Calculated properties

Q: What does r²SCAN give for the VTh2N3 (001) surface (Immm, orthorhombic)?
A: The work function Φ is 1.89 eV.

Task: estimate the LDA result for PbPt4Rb (Cmmm, orthorhombic).
Answer: volume per atom 20.5 Å³ per atom

Task: estimate the HSE06 result for ZnBaO2 (Cmcm, orthorhombic).
Answer: calculated VBM–CBM gap 2.69 eV

Task: estimate the PBEsol result for HgPbO2 (R-3m, rhombohedral).
Answer: minimum optical phonon frequency ω_min at the Γ point (imaginary modes negative) 41.07 cm^-1